TlCeIn$_2$Cl$_6$ (R3, no. 146) / r2SCAN+U / sizes of spin moments (with spin-orbit coupling, Ce): 0.98 μB / net spin moment (with spin-orbit coupling): 0.99 μB per formula unit
K$_2$SrNpF$_8$ (Pmmm, no. 47) / r2SCAN / sizes of spin moments (with spin-orbit coupling, Np): 2.49 μB / net spin moment (with spin-orbit coupling): 2.89 μB per formula unit
OsHCl6 (P-1) / r2SCAN+rVV10 / sizes of spin moments (with spin-orbit coupling, Os): 1.41 μB
HfZrMo (I4mm, no. 107) / r2SCAN / sizes of spin moments (with spin-orbit coupling, Hf): 0.17 μB / sizes of spin moments (with spin-orbit coupling, Zr): 0.21 μB / net spin moment (with spin-orbit coupling): 0.69 μB per formula unit
Pb$_2$GdAl$_3$O$_8$ (Pn-3m, no. 224) / r2SCAN / sizes of spin moments (with spin-orbit coupling, Gd): 6.84 μB / net spin moment (with spin-orbit coupling): 6.97 μB per formula unit
TlAgBiCl$_6$ (C2, no. 5) / r2SCAN+rVV10 / sizes of spin moments (with spin-orbit coupling, Ag): 0.32 μB
Hf$_2$CoGa (P2$_1$/m, no. 11) / r2SCAN / sizes of spin moments (with spin-orbit coupling, Co): 0.91 μB
Tl$_3$Ce$_2$ZrSe$_6$ (C2/m, no. 12) / r2SCAN+rVV10 / sizes of spin moments (with spin-orbit coupling, Ce): 1.05 μB / sizes of spin moments (with spin-orbit coupling, Zr): 0.41 μB
AmTa$_4$O$_{11}$ (P6$_3$22, no. 182) / r2SCAN / sizes of spin moments (with spin-orbit coupling, Am): 5.83 μB / net spin moment (with spin-orbit coupling): 6.75 μB per formula unit
Li$_4$PtGaO$_6$ (C2, no. 5) / r2SCAN / sizes of spin moments (with spin-orbit coupling, Pt): 0.24 μB / net spin moment (with spin-orbit coupling): 0.73 μB per formula unit
Na$_2$NpMoO$_6$ (P2$_1$/c, no. 14) / r2SCAN+U / sizes of spin moments (with spin-orbit coupling, Np): 1.21 μB / sizes of spin moments (with spin-orbit coupling, Mo): 0.99 μB / net spin moment (with spin-orbit coupling): 2.92 μB per formula unit
Sr$_2$PuHfO$_6$ (C2/m, no. 12) / r2SCAN+U / sizes of spin moments (with spin-orbit coupling, Pu): 3.38 μB / net spin moment (with spin-orbit coupling): 3.84 μB per formula unit
Yb5Ir3 (P4/ncc) / r2SCAN / sizes of spin moments (with spin-orbit coupling, Yb): 0.29 μB
Rb$_2$NpI$_4$Cl$_2$ (C2/m, no. 12) / r2SCAN+U / sizes of spin moments (with spin-orbit coupling, Np): 2.79 μB
CrIrP (Pnma, no. 62) / r2SCAN / sizes of spin moments (with spin-orbit coupling, Cr): 3.14 μB
ZnCoSnO4 (No. 74) / r2SCAN+U / sizes of spin moments (with spin-orbit coupling, Co): 2.60 μB
Ra$_2$InRuO$_6$ (Fm-3m, no. 225) / r2SCAN / sizes of spin moments (with spin-orbit coupling, Ru): 1.55 μB
W3Mn (Pm-3n) / r2SCAN / sizes of spin moments (with spin-orbit coupling, Mn): 2.86 μB
KUCl$_4$ (C2/c, no. 15) / r2SCAN+U / sizes of spin moments (with spin-orbit coupling, U): 2.51 μB / net spin moment (with spin-orbit coupling): 2.91 μB per formula unit
ScPuO$_4$ (R-3m, no. 166) / r2SCAN+U / sizes of spin moments (with spin-orbit coupling, Pu): 2.71 μB / net spin moment (with spin-orbit coupling): 2.90 μB per formula unit
Fe$_4$Ni$_3$Pt$_4$ (Immm, no. 71) / r2SCAN / sizes of spin moments (with spin-orbit coupling, Ni): 0.79 μB / sizes of spin moments (with spin-orbit coupling, Pt): 0.38 μB / net spin moment (with spin-orbit coupling): 16.07 μB per formula unit
Ta$_2$Cr$_4$Al$_3$C$_3$ (C2/c, no. 15) / r2SCAN / sizes of spin moments (with spin-orbit coupling, Cr): 1.14 μB
EuCu$_2$Sb$_2$ (P4/nmm, no. 129) / r2SCAN / sizes of spin moments (with spin-orbit coupling, Eu): 6.82 μB
AgPtAsO6 (P-31c) / r2SCAN / sizes of spin moments (with spin-orbit coupling, Ag): 0.41 μB